Calculated properties

- Na3VOS3 [Cmc21]: r2SCAN ε_∞ 3.83, ionic permittivity 4.35, optical index n 1.96, linear birefringence 0.248, below-gap reflectance 0.105, optical polarizability 19.5 Å³ per formula unit
- NaHSe [P4/nmm]: optB88-vdW calculated E_g 2.31 eV
- CsDySiS₄ [P2₁2₁2₁]: r²SCAN+rVV10 cesium electric field gradient (V_zz) 6.95 ×10²¹ V/m², η_Q(Cs) 0.29, absolute value of eQV_zz/h at the cesium nucleus 0.576 MHz, Cs NQR frequency ν_NQR (highest line) 0.122 MHz, silicon electric field gradient (V_zz) -1.14 ×10²¹ V/m², η_Q(Si) 0.59
- MoGa₂ [Cmcm]: r2SCAN real part ε_1 of the complex permittivity for 633 nm light 15, imaginary part of the dielectric function at 633 nm 13
- ordered Al₂BiSe₀.₅S₀.₅ [I4̄m2]: r²SCAN+D3(BJ) mean atomic volume 21.9 Å3/atom
- tetragonal AlGaAs₂ (112) [zincblende (110)] on a TiO₂ (112) [I4₁/amd] substrate: r²SCAN+rVV10 work of separation (WoS) 0.56 J m⁻², closest atomic contact across the interface 1.74 Å, potential step due to the interface dipole -0.08 eV
- I-42d CuAlSe2(101) on I-42d CuInS2(101), fit 3: r²SCAN+rVV10 with HSE06 band edges (remark: this method missed its lab check) valence band offset (film relative to the substrate) -0.31 eV, conduction band offset (film relative to the substrate) 0.81 eV
- Ga₂SnO₄ [Ama2], (120) surface, terminated by half a plane of O over O and Ga, from the bulk band edges: HSE06 surface ionization potential 7.19 eV